Calculated properties

[r2SCAN+rVV10] rhombohedral Sn₂KCsO₃(0001) surface in R3̄m, rhombohedral (remark: the crystal distorts in a learned potential): surface semi-local DFT electron affinity (EA) = 1.24 eV, surface ionization energy (IE) calculated with a semilocal XC functional = 2.47 eV
[r2SCAN+rVV10] corundum-type Ta₂Mg₄O₉(0001) surface (remark: about 1.7 eV more on a face of like energy): surface semi-local DFT electron affinity (EA) = 0.94 eV, surface ionization energy (IE) calculated with a semilocal XC functional = 5.75 eV
[r2SCAN+rVV10] orthorhombic AlSr₃O₄F(010) surface in Pnma, orthorhombic (remark: about 0.4 eV more on a face of like energy): surface semi-local DFT electron affinity (EA) = -1.50 eV, surface ionization energy (IE) calculated with a semilocal XC functional = 3.50 eV
[r2SCAN+rVV10] orthorhombic Nb₂CaO₆(010) surface in Pbcn, orthorhombic (remark: about 0.6 eV less on a face of like energy): surface semi-local DFT electron affinity (EA) = 3.74 eV, surface ionization energy (IE) calculated with a semilocal XC functional = 7.92 eV
[r2SCAN+rVV10] Sr6ZrO8 in Fm-3m, (100) surface (remark: from the mean of two faces 0.4 eV apart): surface semi-local DFT electron affinity (EA) = 0.19 eV, surface ionization energy (IE) calculated with a semilocal XC functional = 4.46 eV
[r2SCAN+U+rVV10] double perovskite UNiSr₂O₆(010) surface (remark: about 1.9 eV less on a face of like energy): surface semi-local DFT electron affinity (EA) = 4.31 eV, surface ionization energy (IE) calculated with a semilocal XC functional = 5.97 eV